First-principles data

K2SbO3F (I4mm) | r2SCAN | unit cell volume (14 atoms): 210.0 Å³ | volume per atom: 15.00 Å³
Na2CdSnS4 (I-4) | PBEsol | cell volume: 421.3 Å³ | number of formula units Z: 2
SmRuGe (P4/nmm, no. 129) | r2SCAN | unit cell volume: 123.5 Å³ | number of atoms in the cell: 6
CaNiN (P42/mmc) | r2SCAN | volume of the conventional unit cell: 87.48 Å³ | number of formula units Z: 2
rocksalt AlN | LDA | unit cell volume: 64.83 Å³ | number of formula units Z: 4 | volume per atom: 8.104 Å³
Ti₂HfNbRu₄ (P4/mmm, no. 123) | r2SCAN | unit cell volume (8 atoms): 123.0 Å³ | volume per atom: 15.38 Å³
ZrICl (P3m1) | PBE+D3 | cell volume V: 76.05 Å³ | number of formula units Z: 1
Ni6Co4CuAl (Imm2) | MACE-MPA-0 (machine-learned potential) | volume of the unit cell: 268.2 Å³ | number of atoms in the cell: 24 | volume per atom: 11.18 Å³
Ta₅VRhNi (Pmm2, no. 25) | r2SCAN | cell volume (8 atoms): 128.3 Å³
BaSrZr₂O₆ (P4/mmm, no. 123) | LDA | conventional cell volume: 141.1 Å³ | number of formula units Z: 1
Ru5Rh3 (Amm2) | MACE-MPA-0 (machine-learned potential) | volume of the unit cell: 222.1 Å³ | number of formula units Z: 2
WTa₂VC₃ (R3m, no. 160) | r2SCAN | unit cell volume (hexagonal axes): 240.0 Å³ | number of formula units Z: 3
La₁₇TiSn₆O₃₆ (P1, no. 1) | r2SCAN | unit cell volume: 1040 Å³ | number of atoms in the cell: 60 | volume per atom: 17.34 Å³
Au₂InAl₃ (P4̄m2, no. 115) | MACE-MPA-0 (machine-learned potential) | volume of the conventional unit cell: 120.3 Å³ | number of formula units Z: 1 | volume per atom: 20.06 Å³
MoNi₂Ga (P4/mmm, no. 123) | PBEsol | cell volume (4 atoms): 49.02 Å³ | volume per atom: 12.25 Å³
Lu2C3N6 (R32) | r2SCAN | cell volume V (hexagonal axes): 500.4 Å³ | number of formula units Z: 3
ordered Mg₀.₅Hg₀.₂₅Zn₀.₂₅Se (I4̄2m, no. 121) | PBEsol | unit cell volume (16 atoms): 411.6 Å³
GaAl₄P₄N (P1, no. 1) | PBEsol | conventional cell volume: 179.2 Å³ | number of formula units Z: 1
TiSi2O6 (P43212) | r2SCANh | unit cell volume: 529.9 Å³ | number of atoms in the cell: 36
BaCu₂GeSe₄ (P3₁21, no. 152) | r2SCAN | unit cell volume: 600.7 Å³ | number of atoms in the cell: 24
CsBaI3 (Cmcm) | HSE06 | unit cell volume (Z = 4): 1077 Å³
Sc₆Bi₃Te₂S (C2/m, no. 12) | r2SCAN | unit cell volume: 597.0 Å³ | number of formula units Z: 2
BeB₂N₂ (Pnnm, no. 58) | r2SCAN | cell volume V (Z = 2): 69.00 Å³ | volume per atom: 6.900 Å³
B2 RuGa (Pm3̄m, no. 221) | PBE | unit cell volume (2 atoms): 27.75 Å³